According to r2SCAN+rVV10, C₁₂H₁₄MnN₄O₁₄ (space group P1̄) (at 0.5 GPa) has a longest Mn bond length in the first coordination shell of 2.183 angstrom and a volume strain εV of -2.326 %.